alpha-TiAu
functional: hybrid DFT (HSE06)
volume of the conventional unit cell (Z = 2): 66.72 Å³

B1 scandium nitride
functional: DFT (PBE)
volume of the conventional unit cell (8 atoms): 91.59 Å³

monoclinic Ba2SrTeS2 (Cm, no. 8)
functional: DFT (PBEsol)
volume of the conventional unit cell: 795.4 Å³
number of formula units Z: 4

hexagonal UPtGa (P-62m, no. 189)
functional: hybrid DFT (HSE06)
volume of the conventional unit cell (9 atoms): 178.3 Å³